Simulation summary

1. stibnite Sb2S3 (space group Pnma): r2SCAN+D3(BJ) volume of the conventional unit cell (Z = 4) 489.4 Å³
2. RbTmBr4 (space group C2/c): r2SCAN+rVV10 unit cell volume (Z = 4) 1039 Å³
3. Sr2TaNbO7 (space group Cm): MACE-MPA-0 (machine-learned potential) unit-cell volume 406.6 Å³, number of atoms in the cell 22
4. Cd4BeS5 (space group R3m): r2SCAN conventional cell volume (hexagonal axes, Z = 3) 696.3 Å³, volume per atom 23.21 Å³
5. α-GeTe (space group R3m): LDA volume of the unit cell (hexagonal axes, Z = 3) 156.2 Å³
6. Co2Ti3O8 (space group C2/m): PBEsol cell volume 269.4 Å³, number of atoms in the cell 26, volume per atom 10.36 Å³
7. Cs5P5Se12 (space group P-4): B3LYP unit cell volume (Z = 2) 1723 Å³, volume per atom 39.15 Å³
8. Zr4GeSi (space group I422): rev-vdW-DF2 unit cell volume (12 atoms) 235.7 Å³, volume per atom 19.64 Å³
9. Sr2RuIO6 (space group R-3): r2SCAN volume of the conventional unit cell (hexagonal axes, 90 atoms) 1467 Å³
10. Sr2GeO4 (space group Ama2): r2SCAN unit-cell volume 434.3 Å³, number of formula units Z 4
11. YScInN3 (space group P3m1): SevenNet-l3i5 (machine-learned potential) unit-cell volume 78.86 Å³, number of atoms in the cell 6
12. Na4CoO4 (space group P212121): r2SCAN unit cell volume 457.9 Å³, number of formula units Z 4
13. Li3ScBi2 (space group P-3m1): PBEsol conventional cell volume (6 atoms) 122.7 Å³, volume per atom 20.46 Å³
14. Ti2Ni (space group I4/mcm): r2SCAN unit cell volume 176.3 Å³, number of atoms in the cell 12
15. Ga3AlNAs3 (space group Pm): HISS unit cell volume (Z = 1) 151.1 Å³, volume per atom 18.89 Å³
16. CaSnN2 (space group Pca21): r2SCAN+rVV10 cell volume V (16 atoms) 253.3 Å³